Simulation summary

tetragonal ZnRhSr (P4/nmm, tetragonal); DFT (PBEsol); unit cell volume: 137.1 Å³; number of formula units Z: 2